hocartite (SnFeAg₂S₄) was studied in r²SCAN and PBEsol+U, where its total (electronic + ionic) dielectric constant equals 11.0.

Within DFT (r2SCAN), a vacancy–H defect pair (V_Si–Hᵢ) in sinoite (Si₂N₂O) (remark: the host may rearrange around v_Si–H_i(+1); the host may rearrange around v_Si–H_i(0); v_Si–H_i(0) may not be converged) is found to have a metastable (+/0) thermodynamic transition level above the valence band edge of 1.14 eV.

Within HSE06+D3(BJ), monoclinic LiH₂I (space group P2₁/m, No. 11) (-0.75% biaxial strain in the (001) plane) is found to have a calculated bandgap energy of 5.77 eV.

Within DFT (r2SCAN), Pt2CuZn8 (space group Immm) (remark: metallic, and in good metals electrons carry most of the heat) is found to have a bulk modulus divided by modulus of rigidity of 4.40, a longitudinal speed of sound of 3.89 km s⁻¹, a vt of 1.63 km s⁻¹, an average sound speed v_avg of 1.84 km s⁻¹, a characteristic Debye temperature Θ of 225 K and a lower limit of lattice thermal conductivity of 0.67 W/mK.

Within MS2, marcasite-type OsP2 (space group Pnnm) is found to have a calculated lowest direct bandgap of 1.15 eV.

ZnSnSbAs (space group R3m) (at 600 K) was studied in r²SCAN+rVV10, where its a-axis κph within one 100 nm crystallite equals 3.5 W/mK, its κL ∥ b (within one 100 nm grain) equals 3.5 W/mK and its single-grain lattice thermal conductivity κl (c axis, 100 nm grain) equals 1.7 W/mK.

Cu substituting for Co in Rh2CoSb (space group I4/mmm) (1 in 8) was studied in DFT (r2SCAN), where its electronic density of states near the Fermi level (within about 0.4 eV) equals 0.380 states/eV per atom, its spin polarisation near the Fermi level equals -10.95 %, its net μ_spin per cell equals 15.79 μ_B and its max. atomic spin moment ms equals 1.994 μ_B.

A Zn–vacancy defect pair (ZnGa–VGa) in wurtzite GaN was studied in DFT (r2SCAN) (remark: Zn_Ga–v_Ga(+1) can rearrange into a lower defect; the host may rearrange around Zn_Ga–v_Ga(+1); Zn_Ga–v_Ga can rearrange into a lower defect), where its pair binding energy (positive if bound) for (Zn_Ga–V_Ga)⁺ from Zn_Ga⁰ + V_Ga⁺ equals 0.85 eV.